Simulation summary

compound & symmetry & case & method & r2SCAN+rVV10 work of adhesion to GaN(10−10) [J/m2] & Wad/W_coh with GaN(10−10) (r²SCAN+rVV10) & interfacial energy with GaN(10−10) (r2SCAN+rVV10) [J/m2] \\
\hline
CrGe2 & I4/mmm & partner: GaN(10-10), face: (0 0 1) & r2SCAN+rVV10 & 2.05 & 0.62 & 1.68 \\